Formula  Symmetry  Method  Result
KPbBr₃  Cmcm  r2SCAN+rVV10  hole effective mass along [001] 0.59 m_0; effective hole mass parallel to b 0.99 m_0; effective hole mass parallel to a 1.0 m_0
Tl3Mn2Br3Cl4  Immm  r2SCAN+U+rVV10  hole effective mass along [001] 1.1 m_0; effective hole mass parallel to b 4.4 m_0; effective hole mass parallel to a 10 m_0
CeAc(BO₃)₂  C2/c  r2SCAN+U  hole effective mass at 2° from the c axis 42 m_0
BaLuGe₄N₇  P6₃mc  r2SCAN  effective hole mass parallel to the ab plane 7.8 m_0; hole effective mass along [001] 0.99 m_0
Na₂CeGeTe₄  P2/m  r2SCAN+rVV10  effective hole mass parallel to b 0.42 m_0; effective hole mass 14° away from the [101] direction 0.95 m_0; effective hole mass 14° away from the [101̄] direction 3.4 m_0
AlAmTeO₆  P3̄1c  r2SCAN  effective hole mass parallel to the ab plane 9.7 m_0; hole effective mass along [001] 5.3 m_0
BaUMoO₆  C2/c  r2SCAN+U  effective mass of holes at 8° to the a-axis 2.0 m_0; hole effective mass m_h* at 8° from the (001) normal 7.6 m_0; effective hole mass parallel to b 33 m_0
ZrSe₂  I4/m  r2SCAN+rVV10  effective hole mass parallel to the ab plane 0.61 m_0; hole effective mass along [001] 0.43 m_0
Ba₃Hf₂VO₉  C2/m  r2SCAN+U  effective hole mass 21° away from the [101̄] direction 3.0 m_0; effective hole mass parallel to b 4.5 m_0; effective hole mass 2° away from the [101] direction 19 m_0
C12H11BrN2O  P-1  r2SCAN+rVV10  effective mass of holes at 17° to the ac-plane normal 2.8 m_0; hole effective mass at 20° from the c axis 13 m_0; effective mass of holes at 10° to the a-axis 47 m_0
YAgS₂  P4̄2₁m  r2SCAN  effective hole mass parallel to the ab plane 0.72 m_0; hole effective mass along [001] 0.71 m_0
Bi₂InGaO₆  P2₁/c  r2SCAN  effective hole mass 27° away from the [101] direction 1.4 m_0; effective hole mass parallel to b 2.2 m_0; effective hole mass 9° away from the [101̄] direction 3.5 m_0
Rb₃Mg₂Br₇  Cmmm  r2SCAN+rVV10  effective hole mass parallel to a 1.4 m_0; effective hole mass parallel to b 1.7 m_0; hole effective mass along [001] 18 m_0
Rb₄I₂BrCl  P2/m  r2SCAN+rVV10  effective hole mass parallel to b 1.9 m_0; effective hole mass parallel to a 4.1 m_0; effective mass of holes along c* 42 m_0
Ca₂MnHfO₆  P2₁/c  r2SCAN+U  effective hole mass m_h along the reciprocal axis a* 5.8 m_0; hole effective mass along [001] 7.1 m_0; effective hole mass parallel to b 7.4 m_0
C15H11NO2  P-1  r2SCAN+rVV10  effective hole mass 14° away from the [011̄] direction 3.5 m_0; effective hole mass 3° away from the [011] direction 21 m_0
LiAuSe  Fddd  r2SCAN  hole effective mass along [001] 0.57 m_0; effective hole mass parallel to a 0.95 m_0; effective hole mass parallel to b 1.1 m_0
BaSb2Te4  Fdd2  r2SCAN+rVV10  hole effective mass along [001] 0.80 m_0; effective hole mass parallel to b 1.3 m_0; effective hole mass parallel to a 1.7 m_0
Rb₂ScInBr₆  R3̄  r2SCAN+rVV10  effective hole mass parallel to the ab plane 1.1 m_0; hole effective mass along [001] 1.2 m_0
LuPoBr  Pmmn  r2SCAN+rVV10  effective hole mass parallel to a 0.17 m_0; effective hole mass parallel to b 0.47 m_0; hole effective mass along [001] 8.2 m_0
PdGeF6  P-31c  r2SCAN  effective hole mass parallel to the ab plane 47 m_0; hole effective mass along [001] 8.1 m_0
NaBrO2  P21/c  r2SCAN  effective hole mass parallel to a 3.5 m_0; effective mass of holes along c* 6.9 m_0; effective hole mass parallel to b 7.4 m_0
MgCd₂O₃  Cc  r2SCAN  hole effective mass at 32° from the c axis 1.9 m_0; m* of holes at 32° from the normal to (100) 2.9 m_0; effective hole mass parallel to b 3.3 m_0
RbLiGa₂H₈  R3̄  r2SCAN  effective hole mass parallel to the ab plane 2.0 m_0; hole effective mass along [001] 1.5 m_0